We ran DFT-r2SCAN on CdP₆N₁₂H₄ in Cmce and found that its cell volume (Z = 4) is 918.2 Å³ and its volume per atom is 9.980 Å³.